r2SCAN meta-GGA run on Li₃Mg₂Be₂Al₃S₁₀ in P2₁ finished: unit cell volume = 774.0 Å³, number of atoms in the cell = 40, volume per atom = 19.35 Å³